First-principles data

a-SiO₂/cesium oxide/a-HfO₂ heterostructure by r2SCAN meta-GGA (remark: a learned potential made the glass) → thickness increment Δt 3.97 angstrom, energy relative to the crystalline oxide, normalised per cation -1.59 eV